{"formula": "Ba4NiRh2Zn", "sg": "P-6m2", "xc": "r2SCAN+rVV10", "convex hull distance ΔE_hull [meV per atom]": 12, "cohesive energy [eV atom⁻¹]": 3.62, "density of states at the Fermi energy [per eV per atom]": 0.35, "bare linear specific-heat coefficient γb [mJ/(mol K²)]": 6.72, "ρ [g/cm^3]": 5.29}
{"formula": "LaYAg2Sb4", "sg": "P4mm", "xc": "r2SCAN+rVV10", "convex hull distance ΔE_hull [meV per atom]": 5, "cohesive energy [eV atom⁻¹]": 4.05, "density of states at the Fermi energy [per eV per atom]": 0.21, "bare linear specific-heat coefficient γb [mJ/(mol K²)]": 3.92, "ρ [g/cm^3]": 7.63, "ΔHf (incl. SOC) [eV atom⁻¹]": -0.788}